{"compound": "InI", "space_group": "Cmcm", "system": "conduction electrons", "method": "HSE06+SOC", "thermoelectric power (TEP) at 600 K with doping of 1e+18 per cubic centimetre [μV K⁻¹]": -463, "thermoelectric power (TEP) at 600 K with doping of 1e+19 per cubic centimetre [μV K⁻¹]": -270, "thermoelectric power (TEP) at 600 K with doping of 1e+20 per cubic centimetre [μV K⁻¹]": -112}
{"compound": "layered double perovskite Cs4CdSb2Cl12", "system": "conduction electrons", "method": "HSE06+SOC", "thermoelectric power (TEP) at 600 K with doping of 1e+18 per cubic centimetre [μV K⁻¹]": -591, "thermoelectric power (TEP) at 600 K with doping of 1e+19 per cubic centimetre [μV K⁻¹]": -393, "thermoelectric power (TEP) at 600 K with doping of 1e+20 per cubic centimetre [μV K⁻¹]": -202, "thermoelectric power (TEP) at 600 K with doping of 1e+21 per cubic centimetre [μV K⁻¹]": -29}
{"compound": "NaCuSe", "space_group": "P4/nmm", "system": "valence-band holes", "method": "HSE06+SOC", "thermoelectric power (TEP) at 600 K with doping of 1e+18 per cubic centimetre [μV K⁻¹]": 648, "thermoelectric power (TEP) at 600 K with doping of 1e+19 per cubic centimetre [μV K⁻¹]": 451, "thermoelectric power (TEP) at 600 K with doping of 1e+20 per cubic centimetre [μV K⁻¹]": 268, "thermoelectric power (TEP) at 600 K with doping of 1e+21 per cubic centimetre [μV K⁻¹]": 118}
{"compound": "Ag3GeF7", "space_group": "Cm", "system": "valence-band holes", "method": "HSE06+SOC", "remark": "The holes are so heavy that they may hop rather than move in bands, which the calculation assumes", "thermoelectric power (TEP) at 600 K with doping of 1e+18 per cubic centimetre [μV K⁻¹]": 794, "thermoelectric power (TEP) at 600 K with doping of 1e+19 per cubic centimetre [μV K⁻¹]": 596, "thermoelectric power (TEP) at 600 K with doping of 1e+20 per cubic centimetre [μV K⁻¹]": 397, "thermoelectric power (TEP) at 600 K with doping of 1e+21 per cubic centimetre [μV K⁻¹]": 197}